Simulation summary

TiAu2Zn (P4/mmm) by PBEsol -> wavenumber of the lowest-lying optical phonon at the Brillouin zone centre (negative if imaginary) 71.95 1/cm, basal-plane resistivity due to electron-phonon scattering at 300 K 16.24 μΩ-cm, c-axis electron-phonon resistivity at 300 K 20.92 μΩ-cm, electron-phonon coupling parameter 0.532, 300 K electron mean free path 5.519 nm
In3AlP3Sb (No. 25), +3% biaxial strain in the (100) plane by PBEsol -> wavenumber of the lowest-lying optical phonon at the Brillouin zone centre (negative if imaginary) 60.28 1/cm
1T-NbTe2 (P-3m1), at 2 GPa by r2SCAN+D3(BJ) -> wavenumber of the lowest-lying optical phonon at the Brillouin zone centre (negative if imaginary) 116.2 1/cm
Mg2RhAl3 (R-3m) by PBEsol -> wavenumber of the lowest-lying optical phonon at the Brillouin zone centre (negative if imaginary) 97.04 1/cm, basal-plane resistivity due to electron-phonon scattering at 300 K 15.95 μΩ-cm, c-axis electron-phonon resistivity at 300 K 13.83 μΩ-cm, electron-phonon coupling parameter 0.357, 300 K electron mean free path 11.06 nm
NbCrCo (Imma) by PET-OMat-S (machine-learned potential) -> wavenumber of the lowest-lying optical phonon at the Brillouin zone centre (negative if imaginary) 116.4 1/cm
2H-WSe2 (P63/mmc), +2.4% shear strain between [11-20] and [1-100] by HSE06+D3 -> wavenumber of the lowest-lying optical phonon at the Brillouin zone centre (negative if imaginary) 20.47 1/cm
calcium platinum tin silicide CaPtSn2Si (No. 107) by HSE06 -> wavenumber of the lowest-lying optical phonon at the Brillouin zone centre (negative if imaginary) 81.72 1/cm
intermetallic ZnZr2Sn (No. 139) by PBEsol -> wavenumber of the lowest-lying optical phonon at the Brillouin zone centre (negative if imaginary) 130.6 1/cm, basal-plane resistivity due to electron-phonon scattering at 300 K 18.27 μΩ-cm, c-axis electron-phonon resistivity at 300 K 55.70 μΩ-cm, electron-phonon coupling parameter 0.427, 300 K electron mean free path 6.231 nm